r²SCAN gives ThCoSi (I41md) a total magnetic moment per formula unit of 0.8 μB.